Computed values

silver hafnium telluride Ag4HfTe4 (I-42m), p-type carriers by r²SCAN+SOC → Seebeck coefficient at 600 K (doping 1e+18 per cm³) 642 μV/K, Seebeck coefficient at 600 K (doping 1e+19 per cm³) 445 μV/K, Seebeck coefficient at 600 K (doping 1e+20 per cm³) 257 μV/K, Seebeck coefficient at 600 K (doping 1e+21 per cm³) 115 μV/K
PtGeO4 (C2/m), conduction-band electrons by r²SCAN+SOC → Seebeck coefficient at 600 K (doping 1e+18 per cm³) -586 μV/K, Seebeck coefficient at 600 K (doping 1e+19 per cm³) -390 μV/K, Seebeck coefficient at 600 K (doping 1e+20 per cm³) -206 μV/K, Seebeck coefficient at 600 K (doping 1e+21 per cm³) -112 μV/K
FeSn2(CN)6 (P-3), conduction-band electrons by r²SCAN+SOC → Seebeck coefficient at 600 K (doping 1e+18 per cm³) -774 μV/K, Seebeck coefficient at 600 K (doping 1e+19 per cm³) -576 μV/K, Seebeck coefficient at 600 K (doping 1e+20 per cm³) -378 μV/K, Seebeck coefficient at 600 K (doping 1e+21 per cm³) -186 μV/K
intermetallic BaMg2Sn2 (P4/nmm), p-type carriers by HSE06+SOC → Seebeck coefficient at 600 K (doping 1e+20 per cm³) 2 μV/K, Seebeck coefficient at 600 K (doping 1e+21 per cm³) -27 μV/K